DFT results

Formula, Symmetry, Theory, S_vib at 50 K [J/(mol K)], S_vib at 100 K [J/(mol K)], S_vib at 200 K [J/(mol K)], S_vib at 298 K [J/(mol K)], S_vib at 600 K [J/(mol K)], S_vib at 1000 K [J/(mol K)], measured
Sr10FeRu4O20, "I4/m, No. 87", r2SCAN+U, 56, 228, 570, 844, 1393, 1824, -
PbZrO3, "R-3, No. 148", r2SCAN+rVV10, 16.0, 42.0, 89.0, 126.5, 204.5, 266.0, -
A15 V3Si, "Pm-3n, No. 223", DFT (r2SCAN), 3.6, 21.2, 64.4, 98.0, 163.6, 213.6, "standard entropy 97.9 J/(mol K) (cubic, 298 K)"
Sr2NiTeO6, "P21/c, No. 14", r2SCAN+U, 15, 58, 148, 220, 373, 495, -
Cr4OF11, "C2, No. 5", r2SCAN+U, 11, 61, 189, 302, 547, 742, -
TlTaWO6, "Ima2, No. 46", DFT (r2SCAN), 43.2, 88.2, 166.5, 230.4, 364.5, 473.4, -
monoclinic SrBiO3, -, DFT (r2SCAN), 14.5, 44.5, 98.0, 139.0, 219.5, 281.5, -
MgZnSi2O6, "C2/c, No. 15", DFT (r2SCAN), 7, 31, 93, 150, 285, 402, -
Ba2Hf3S8, C2/m, r2SCAN+rVV10, 60, 157, 320, 436, 651, 815, -
cubic perovskite BaNbO3, -, DFT (r2SCAN), 7.5, 28.0, 72.0, 109.0, 187.0, 248.5, -
CoSn2O5, Cmcm, r2SCAN+U, 8.8, 36.8, 100.8, 156.0, 275.2, 372.0, -
SrCoF5, "C2/c, No. 15", r2SCAN+U, 21.0, 60.9, 135.1, 191.1, 303.1, 389.9, -
Tl2PdCl6, Fm-3m, r2SCAN+rVV10, 81.9, 170.1, 293.4, 375.3, 527.4, 640.8, -
MgH2Se2O8, "P21/c, No. 14", DFT (r2SCAN), 21, 65, 153, 228, 395, 541, -
Cs2SnF6, "P-3m1, No. 164", DFT (r2SCAN), 54.0, 126.0, 232.2, 307.8, 453.6, 565.2, -
NiTi2S4, "C2/m, No. 12", DFT (r2SCAN), 9.1, 44.1, 120.4, 179.2, 293.3, 380.8, -
MgZnGeO4, "P4122, No. 91", DFT (r2SCAN), 4.2, 21.7, 70.0, 115.5, 218.4, 302.4, -
Cu2CdSiSe2S2, Fmm2, DFT (r2SCAN), 38.4, 100.0, 199.2, 268.0, 400.8, 500.8, -
Ga2VMoO6, "C2/c, No. 15", r2SCAN+U, 9, 39, 113, 179, 326, 446, -
K2NaInP2, Ibam, r2SCAN+rVV10, 25.8, 78.0, 160.2, 214.8, 316.8, 392.4, -
alpha-ZnC2O4·2H2O, -, r2SCAN+rVV10, 14, 48, 118, 179, 321, 450, -
Y2NiPdO6, P21/c, r2SCAN+U, 9, 42, 121, 191, 343, 465, -
PrZn2, "Imma, No. 74", DFT (r2SCAN), 19.2, 52.8, 98.4, 127.2, 178.8, 216.9, -
α-CrPO4-type SrCo2Fe(PO4)3, -, r2SCAN+U, 17, 72, 203, 317, 576, 798, -